Simulation summary

Calculations on In₁₉Se₁₈ (P3̄m1) with r²SCAN+rVV10 yield a net moment per formula unit of 0.00 μB. Calculations on Sr₂CaRuO₆ (Fm3̄m) with r²SCAN+D3(BJ) (remark: not the ground state) yield a total spin moment of 2.0 μB/formula unit. With r²SCAN, we obtain for La₂Nb₆W₃Te₃O₃₆ (P3̄m1) a total magnetization of 0.00 μB per formula unit. Calculations on LaMnCuGe₂ (I4̄m2) with r²SCAN yield a net magnetic moment of 4.02 μB per formula unit. With GGA-PBE, we obtain for RhNiCu (I4mm) (remark: another spin order may be lower) a magnetic moment of 1.33 μB per formula unit. With HSEsol, we obtain for Sn₁₁RuO₂₄ (Pmmm) a total magnetization per formula unit of 0.00 Bohr magnetons. With r²SCAN, we obtain for NaLaCd₂O₄ (C2/c) a magnetic moment of 0.00 μB/formula unit. Calculations on SrLaCuPtO₆ (R3) with r²SCAN yield a total spin moment per formula unit of 2.0 μB. With LDA, we obtain for MnNbS₄ (Amm2) a net magnetic moment of 0.00 μB per formula unit. Calculations on pyrochlore Tl₂Mn₂O₇ with r²SCAN+U yield a magnetic moment per formula unit of 6.00 μB. With r²SCAN, we obtain for B2 ReAl a total magnetic moment of 0.00 μB/formula unit. Calculations on CuAl (P2₁3) with r²SCAN yield a net magnetic moment of 0.00 μB/formula unit.